Calculated properties

When Li₃Al₃Sb₂Te₂Br₂ in P4̄m2 is calculated with r2SCAN+rVV10, the compression modulus is 32 GPa.
We ran r²SCAN on ordered Ba₀.₅Sr₀.₅Ir in Amm2 and found that its resistivity–mean free path product along the worst axis is 48.1 ×10⁻¹⁶ Ω m².
We ran HSE06 on a vanadium-on-Mg substitution in Ca₄MgSi₂N₆ in Fddd and found that its (+/2+) charge transition level above the VBM is 0.73 eV, its (+/2+) charge transition level below the CBM is 2.92 eV, its (0/+) charge transition level above the VBM is 1.76 eV, its donor ionization energy (0/+) is 1.88 eV, its acceptor ionization energy (-/0) is 2.99 eV and its (-/0) charge transition level below the CBM is 0.65 eV.
When Zr₅Ru₄Pt in P4/mmm is calculated with r²SCAN, the resistivity–mean free path product along the worst axis is 14.2 ×10⁻¹⁶ Ω m².
When Li on Zn's site in Ca3Zn3Te2O12 in Ia-3d is calculated with r2SCAN with HSE06 band edges (remark: further charges may be stable), the zero-phonon line for electron capture in charge state 0 is 3.09 eV, the Franck–Condon shift for electron capture at charge 0 is 1.20 eV, the ⟨ħω⟩ (e⁻ capture, initial q = 0) is 56 meV, the lower bound on the electron–phonon coupling strength (Huang–Rhys S) for electron capture at defect charge 0 is 21.3, the classical barrier for nonradiative electron capture in the 0 charge state is 0.75 eV and the emission peak energy for radiative electron capture in charge state 0 is 1.90 eV.
When Ca7BeNb8F48 in P1 is calculated with r²SCAN, the mass density is 3.10 g/cc, the energy relative to the most stable decomposition products is 51 meV atom⁻¹ and the E_coh per atom is 5.32 eV atom⁻¹.
When ScSeTe in P1̄ is calculated with HSE06, the E_form is -1.31 eV atom⁻¹.
We ran r²SCAN on RhCu₇Al₆ in R3̄m and found that its modulus of rigidity is 51 GPa and its E is 138 GPa.
We ran HSE06+SOC on hole carriers in alpha-Na₂S₂ in P6̄2m and found that its max. power factor/τ (Seebeck magnitude ≥ 100 μV/K, T = 300 K) is 11 ×10¹⁰ W/(m K² s).
When double perovskite NaGdMgWO₆ is calculated with r²SCAN, the T_N is 1.8 K, the MFA critical temperature T_c is 4.3 K, the paramagnetic Curie temperature θ_p is -3.4 K, the magnon band width is 0.35 meV and the maximum magnon velocity is 0.13 km/s.
When NiSbO(PO4)2 in Pnma is calculated with r2SCAN+U, the electric field gradient V_zz at Ni is -4.03 ×10²¹ V/m², the (V_xx − V_yy)/V_zz at the Ni site is 0.44, the Ni NQCC (absolute value) is 15.8 MHz, the highest pure quadrupole resonance frequency of nickel is 8.15 MHz, the electric field gradient V_zz at Sb is -13.1 ×10²¹ V/m² and the (V_xx − V_yy)/V_zz at the Sb site is 0.20.
We ran r2SCAN+rVV10 on BeSi2Sb2 in P1 and found that its E_form is 0.07 eV atom⁻¹.
We ran r2SCAN+U on Ra₃Fe₂CmO₉ in P3̄m1 and found that its calculated lowest direct bandgap is 0.46 eV and its calculated E_g (with SOC) is 0.48 eV.
We ran GGA-PBEsol on Ba4AsBr5 in Immm and found that its Θ_D (elastic) is 158.1 K.
When a Pd-on-Co substitution in CoNi₂Cu₂ in P3̄m1 (1 in 7) is calculated with r²SCAN, the density of states N(E) averaged over approximately E_F ± 0.4 eV is 0.777 states/eV per atom, the spin polarisation of the electronic states near the Fermi level is -61.94 %, the total spin moment per cell is 20.91 Bohr magnetons and the highest spin moment of any atom is 2.022 Bohr magnetons.
We ran r²SCAN on BaIrO₃ in P6₃mc and found that its L* is 41, its color coordinate a* is 3, its CIELAB b* is -10 and its chroma in the CIE L*a*b* colour space is 10.